DFT results

compound & symmetry & case & theory & remark & result \\
\hline
Rb2WBr2Cl4 & I4/mmm, no. 139 & - & r2SCAN+U+rVV10 shifted to the HSE06 gap & - & refractive index n (λ → ∞) 1.93; electronic part of the relative permittivity (ε$_{el}$) 3.72; refractive index n (λ = 589 nm) 2.02; long-wavelength birefringence 0.009; birefringence Δn at 589 nm 0.040; lowest photon energy with direct absorption coefficient α$_{dir}$ ≥ 1 μm⁻¹ 2.98 eV \\
SrBi$_{2}$TiO$_{6}$ (strontium bismuth titanium oxide) & R3, rhombohedral & - & HSE06+BSE & - & binding energy of the lowest zero-momentum exciton 0.532 eV; photon energy of the first optically allowed exciton resonance 3.645 eV; BSE refractive index at 589 nm 2.604 \\
MgCoNiGa & F-43m & - & r2SCAN + SOC & - & Co orbital magnetic moment (spin quantization axis along c) 0.047 μ_B; m$_{L}$(Co) with spins along the a direction 0.051 μ_B \\
HfRuPtGa & I-4m2 & - & r2SCAN & - & volume-normalised absorption cross-section of a small spherical particle in water over 400–700 nm 11 μm²/μm³; volume-normalised absorption cross-section of a small spherical particle in water over 700–1350 nm 3.3 μm²/μm³ \\
Ti$_{2}$RuC (titanium ruthenium carbide) & P6$_{3}$/mmc, hexagonal & - & r2SCAN & without LO-TO splitting & highest optical phonon frequency at Γ 599 cm-1 \\
CaCu$_{2}$Ge$_{2}$ (calcium copper germanide) & I4/mmm, tetragonal & - & r2SCAN & - & plasma frequency 6.0 eV; rms Fermi velocity 0.90 ×10⁶ m/s; N_↑(E$_{F}$) + N_↓(E$_{F}$) 0.29 per eV per atom; λ$_{ep}$ 0.31; electron–phonon transport coupling constant λ$_{tr}$ 0.31; phonon energy at which the cumulative transport electron-phonon coupling reaches half its total 16 meV \\
CuCr$_{2}$O$_{5}$ (copper chromium oxide) & C2/c, monoclinic & - & r2SCAN+U & - & J$_{s}$ 0.44 T \\
BiMgO(PO$_{4}$) & P2$_{1}$/c, monoclinic & absolute temperature 300 K & r2SCAN & - & frequency at which the normalised accumulated lattice thermal conductivity reaches 50% 44 cm-1; frequency at which the normalised accumulated lattice thermal conductivity reaches 90% 183 cm-1 \\
Sc$_{6}$Sb$_{5}$Te & C2/m, monoclinic & - & r2SCAN+rVV10 & - & ρ × λ (worst axis) 34.6 ×10⁻¹⁶ Ω m² \\
TlPbSe$_{2}$ (thallium lead selenide) & Pmmn, orthorhombic & - & HSE06 with spin-orbit coupling & - & HSE06 energy gap without minus with spin-orbit interaction 0.00 eV \\
Li$_{3}$Cr$_{2}$PaTe$_{6}$ (lithium chromium protactinium telluride) & C2/m, monoclinic & - & r2SCAN+rVV10 & - & EFG V$_{zz}$ (Cr) -0.39 ×10²¹ V/m²; η$_{Q}$(Cr) 0.36; Cr quadrupolar coupling magnitude 1.42 MHz; highest Cr NQR frequency 0.728 MHz \\
CaAl2Si2-type BaCd2As2 & P-3m1 & C on As's site, in the growth that favours it most & r2SCAN+rVV10 with HSE06 band edges & - & defect formation enthalpy with the Fermi energy at midgap 3.35 eV \\
D023 Pd$_{3}$In & - & (100) plane strained biaxially by +2%, remaining dimensions unchanged & OFR2 & doubtful: the average over energy may be far from the value at the Fermi level itself, and can even change the other way & electronic density of states near the Fermi level (within about 0.2 eV) 0.454 states/eV per atom \\
Ba3Rh(CN)3 & P63/m & holes & r2SCAN + SOC & The undoped crystal's own electrons and holes change the coefficient by 10 μV/K or more up to 10¹⁹ per cm³ at 600 K and up to 10²⁰ at 900 K, and the second set's often at heavier doping and lower temperature too. Those values, of which some even have their sign reversed, hang on the gap, and on giving electrons and holes the same relaxation time. r2SCAN usually makes a gap too narrow. HSE06 gives these bands a gap of 0.97 eV & Seebeck coefficient S at T = 900 K and doping concentration 1e+18 cm⁻³ -114 uV/K; Seebeck coefficient S at T = 900 K and doping concentration 1e+19 cm⁻³ 79 uV/K; Seebeck coefficient S at T = 900 K and doping concentration 1e+20 cm⁻³ 337 uV/K; Seebeck coefficient S at T = 900 K and doping concentration 1e+21 cm⁻³ 151 uV/K \\
CrP2Se6 & R3 & at 600 K & r2SCAN+rVV10 & metallic, and in good metals electrons carry most of the heat; the lattice part leaves out scattering by electrons, so may be too high & κ$_{lat}$ (a axis) 2.2 W/m-K; lattice contribution to the b-axis thermal conductivity 2.2 W/m-K; κ$_{L}$ along c 0.49 W/m-K \\
Zr$_{2}$TiAuC (zirconium titanium gold carbide) & P4/mmm, tetragonal & - & r2SCAN & - & average volume per atom 17.0 Å³/atom \\
Fd-3m YNi2(100) on Cmc21 K2Se3(010) & - & - & r2SCAN+rVV10 & this method failed a lab check: work of separation & ideal work of separation (W$_{sep}$) 2.74 J/m² \\
Mg2AgGe & P4/mmm & - & r2SCAN & - & CIELAB lightness 92; a* 2; colour coordinate b* 6; chroma C* 7 \\
Ti$_{5}$CuNi$_{2}$ intermetallic & P4$_{2}$/mmc, tetragonal & - & BEEF-vdW & doubtful: it includes the strain energy of another functional's geometry & E − E(I4/mmm ordering) -3.458 meV atom⁻¹ \\
Ca$_{5}$Pd$_{4}$ intermetallic & C2/m, monoclinic & - & r2SCAN & - & ħω_p (intraband, unscreened) 3.36 eV; minimum principal-axis bare plasma energy ħω_p,min 3.07 eV; energy of the lowest plasmon mode 9.37 eV; negative of the ratio of the real to the imaginary part of the permittivity at 633 nm 0.58; solar absorptance of an opaque sample 42 %; fraction of daylight transmitted by a 10-nm-thick film 45 % \\
YCuS$_{2}$ (yttrium copper sulfide) & P2$_{1}$/c, monoclinic & neutral H$_{\mathrm{i}}$, 32-atom cell, chemical potentials of the pure elements & r2SCAN & - & formation energy E$_{f}$ 1.28 eV \\
rutile MgF2 & P42/mnm & Zn on Mg's site, in the growth that favours it most & r2SCAN with HSE06 band edges & further charges may be stable & energy of formation for net charge +1 with the electron chemical potential at the VBM -2.00 eV; energy of formation for net charge 0 with the electron chemical potential at the VBM 0.14 eV; energy of formation for net charge -1 with the electron chemical potential at the VBM 9.44 eV; energy of formation for net charge -2 with the electron chemical potential at the VBM 18.56 eV \\
Sr2CaPN & P4/mmm & - & r2SCAN & - & E above hull 64 meV atom⁻¹; cohesive energy per atom 3.82 eV per atom; theoretical density 3.58 g/cc \\
C32H37BrO5 & P1 & - & r2SCAN+rVV10 & - & average volume per atom 8.9 Å³/atom \\
As$_{3}$GaN$_{4}$ & P3m1, trigonal & - & HISS & - & calculated energy gap 0.00 eV \\
Sr$_{3}$Co(CN)$_{3}$ & P6$_{3}$/m, hexagonal & - & r2SCAN & - & incompressibility 66 GPa \\
NaSbTeO$_{6}$ & P$\bar{3}$1c, trigonal & - & r2SCAN & - & average volume per atom 13.4 Å³/atom \\
Pr$_{2}$Mn$_{3}$Cu$_{9}$P$_{7}$ (praseodymium manganese copper phosphide) & P$\bar{6}$, hexagonal & - & r2SCAN & - & μ$_{net}$ without 4f moments 4.8 μB per formula unit; μ₀M (excl. 4f moments) 0.18 T; Fermi-level spin polarization in percent (4f moments excluded) 2 \\
Li$_{2}$CaPuCl$_{8}$ (lithium calcium plutonium chloride) & P$\bar{1}$, triclinic & - & r2SCAN+U & - & EFG V$_{zz}$ (Li) 0.075 ×10²¹ V/m²; η$_{Q}$(Li) 0.28; Li quadrupolar coupling magnitude 0.073 MHz; highest Li NQR frequency 0.037 MHz; EFG V$_{zz}$ (Ca) -2.69 ×10²¹ V/m²; η$_{Q}$(Ca) 0.86 \\
Zr4O5N2 & I4cm & at 300 K & r2SCAN & - & frequency at which the normalised accumulated lattice thermal conductivity for 100 nm crystallites reaches 50% 79 cm-1; frequency at which the normalised accumulated lattice thermal conductivity for 100 nm crystallites reaches 90% 235 cm-1 \\
MgGa$_{2}$ intermetallic & P6$_{3}$/mmc, hexagonal & - & r2SCAN & - & number of 4s electrons per gallium atom in filled states 1.1; DOS-weighted average of E − E$_{F}$ over occupied Ga 4s states -7.02 eV; number of 4p electrons per gallium atom in filled states 2.6; DOS-weighted average of E − E$_{F}$ over occupied Ga 4p states -3.69 eV \\
CaLaSb4 & Cmmm & (110) surface, ending in half a plane of LaSb2 over CaSb2 & r2SCAN+rVV10 & - & surface energy γ 0.61 J/m² \\